Computed values

## stannite Cu2CdSiTe4 (I-42m)
MACE-MPA-0 (machine-learned potential) results
volume of the unit cell (16 atoms): 465.3 Å³
volume per atom: 29.08 Å³